tetragonal C8H8Br2CoN4 (No. 98) | r2SCAN+rVV10 | vibrational entropy at 50 K 41 J/(mol K) | vibrational entropy at 100 K 108 J/(mol K) | vibrational entropy at 200 K 216 J/(mol K) | vibrational entropy at 298 K 304 J/(mol K) | vibrational entropy at 600 K 518 J/(mol K) | vibrational entropy at 1000 K 731 J/(mol K)
W3Mo (P4/mmm) | DFT-r2SCAN | vibrational entropy at 50 K 7.2 J/(mol K) | vibrational entropy at 100 K 36.0 J/(mol K) | vibrational entropy at 200 K 88.4 J/(mol K) | vibrational entropy at 298 K 124.8 J/(mol K) | vibrational entropy at 600 K 192.4 J/(mol K) | vibrational entropy at 1000 K 242.8 J/(mol K)